Simulation summary

| Compound | Symmetry | System | Theory | Remark | Result |
|---|---|---|---|---|---|
| Ca-Ag-Sn compound Ca₃Ag₄Sn₄ | Immm, orthorhombic | - | DFT-r2SCAN | - | plasma frequency 4.52 eV; rms Fermi velocity 8.67 ×10⁵ m/s; resistivity times mean free path 22.2 ×10⁻¹⁶ Ω m²; lowest plasma frequency 1.92 eV; highest plasma frequency 6.61 eV; resistivity times mean free path along best axis 11.4 ×10⁻¹⁶ Ω m² |
| HfCu₂P₂ (hafnium copper phosphide) | P3̄m1, trigonal | neutral vacancy on the copper sublattice (V_Cu), copper chemical potential at its upper limit | DFT-r2SCAN | - | unrelaxed formation energy 0.35 eV; change of net moment 0.0 μB |
| Nb4P5 | I4/m | -1% biaxial strain in the (001) plane | PET-OMat-S (machine-learned potential) | - | volume 16.9 Å³/atom |
| Hf₂SnN MAX phase | P6₃/mmc, hexagonal | - | DFT-r2SCAN | - | net magnetic moment 0.00 μB/atom |
| Sr₂LaTaO₆ (strontium lanthanum tantalum oxide) | P2₁/c, monoclinic | hole carriers | r2SCAN with spin–orbit coupling | The holes are so heavy that they may hop rather than move in bands, which the calculation assumes | Seebeck coefficient at 300 K (doping 1e+18 per cm³) 778 μV/K; Seebeck coefficient at 300 K (doping 1e+19 per cm³) 580 μV/K; Seebeck coefficient at 300 K (doping 1e+20 per cm³) 382 μV/K; Seebeck coefficient at 300 K (doping 1e+21 per cm³) 185 μV/K |
| Ba₂Zn₂O₂TeSe | P3m1, trigonal | - | DFT-r2SCAN | - | hole mass (in the ab plane) 0.49 m_e |
| LiFeBr₄ (lithium iron bromide) | I4̄, tetragonal | - | DFT-HSE06 | - | lowest optical phonon at the zone centre (negative if imaginary) 30.19 cm⁻¹ |
| chromium monoboride | Cmcm, orthorhombic | - | SCAN | - | density of states within about 0.2 eV of the Fermi level 0.595 states/eV per atom; mean Fermi velocity 3.637 10⁵ m/s |
| hexagonal tungsten carbide | - | dilute Zn impurity | DFT-r2SCAN | it replaces W; with a chemical potential of -0.35 eV for the replaced atom | heat of solution from its element 4.39 eV |
| Na₃AgO₂(001) [Ibam]/bismuth oxyfluoride (001) [P4/nmm] junction | - | - | r2SCAN+rVV10 with HSE06 band edges | - | valence offset (film less substrate) 3.97 eV |
| apatite-type Ba₅Mn₃O₁₂Cl | - | - | r2SCAN+U | - | electron mass (in the ab plane) 18 m_e; electron mass (along c) 5.8 m_e |
| TiMnCo₂Rh₂Al₂ | P4̄m2, tetragonal | - | DFT-r2SCAN | - | field gradient Vzz (Ti) 0.34 ×10²¹ V/m²; field gradient's asymmetry (Ti) 0.00; quadrupole coupling size (Ti) 2.02 MHz; highest NQR line (Ti) 0.433 MHz; field gradient Vzz (Mn) -0.37 ×10²¹ V/m²; field gradient's asymmetry (Mn) 0.00 |
| Sr-Cu-Zn-Sn compound Sr₂CuZn₃Sn₄ | P4̄m2, tetragonal | - | DFT-r2SCAN | - | mean interband ε2 from 800 to 2500 nm 21 |
| Fe-Rh-Cd compound FeRh₂Cd | P4/mmm, tetragonal | - | DFT-r2SCAN | - | bulk modulus 178 GPa |
| CsRbCaH4 | I4mm | +3% shear strain between [100] and [001] | DFT-PBEsol | - | static dielectric constant 9.5 |
| La-Au-Al compound La₅Au₃Al₁₇ | I4mm, tetragonal | - | DFT-r2SCAN | - | states at the Fermi level 0.27 per eV per atom |
| Fe₃S (iron sulfide) | I4̄, tetragonal | - | DFT-r2SCAN | - | volume 12.3 Å³/atom |
| La₂ZnO₄ (lanthanum zinc oxide) | Pnma, orthorhombic | - | DFT-r2SCAN | - | volume 17.2 Å³/atom |
| CaLa2PdIn3Ge2 | Amm2 | - | DFT-r2SCAN | metallic, and in good metals electrons carry most of the heat | bulk over shear modulus 1.71; longitudinal sound speed 4.16 km/s; transverse sound speed 2.39 km/s; mean sound speed 2.65 km/s; Debye temperature 272 K; minimum lattice thermal conductivity 0.59 W/(m K) |
| Ag₂NiVSe₄ (silver nickel vanadium selenide) | P4̄2m, tetragonal | - | r2SCAN+rVV10 shifted to the HSE06 gap | - | refractive index at long wavelengths 2.84; electronic permittivity 8.07; refractive index at 589 nm 2.29; birefringence at long wavelengths 0.461; birefringence at 589 nm 0.836; onset of direct absorption at 1 per μm 1.38 eV |
| Y-Mg-Pd-Ag compound Y₃Mg₃Pd₂Ag | P6̄2m, hexagonal | - | DFT-r2SCAN | - | electrons per atom (filled shells, Y 4d) 2.2; band centre from the Fermi level (filled shells, Y 4d) -1.86 eV; electrons per atom (filled shells, Pd 4d) 9.4; band centre from the Fermi level (filled shells, Pd 4d) -3.40 eV; electrons per atom (filled shells, Ag 4d) 9.8; band centre from the Fermi level (filled shells, Ag 4d) -5.58 eV |
| orthorhombic perovskite lanthanum manganite | - | - | DFT-HSE06 | The relaxation evened out unequal bonds, which can close an insulator's gap, so this zero is probably false | calculated gap of one spin 5.21 eV |
| zinc metaborate (100) | C2/c, monoclinic | B-terminated, with 2 O beneath | DFT-r2SCAN | - | surface energy 0.52 J/m2 |
| YRhIr2Ga4 | R-3m | - | DFT-r2SCAN | - | shear modulus 63.0 GPa; Young's modulus 165 GPa; Poisson ratio 0.31; density 10.9 g/cm³; hydrostatic bulk modulus 134 GPa; universal anisotropy index 1.3 |